Simulation summary

r2SCAN meta-GGA run on (0001) Nb2RhAl3 surface in P6_3/mmc, No. 194, top layer Nb, then Rh finished: electron work function = 3.87 eV
r2SCAN meta-GGA run on Zr10Ga6N in P-31m, (0001) surface, ending in 2 Zr over 3 Ga finished: electron work function = 2.92 eV
r2SCAN meta-GGA run on (103) Ba2ScO4 surface in I4/mmm, No. 139, top layer a half layer of ScO, then Ba finished: electron work function = 3.55 eV
GGA-PBEsol run on (10-10) ScV2B6 surface in P6/mmm, No. 191, 9.1 Å slab finished: electron work function = 5.41 eV
r2SCAN meta-GGA run on IrSn4 in P3121, (0001) surface, ending in half a plane of Sn over Sn finished: electron work function = 4.42 eV
HISS run on (001) Ti8In surface in I4/mmm, No. 139, 5.9 Å slab finished: electron work function = 3.69 eV
BEEF-vdW run on K2IrBr6 in Fm-3m, (111) surface, 17.6 Å film finished: electron work function = 6.15 eV
r2SCAN meta-GGA run on Mg3AlN in Pm-3m, (310) surface finished: electron work function = 3.53 eV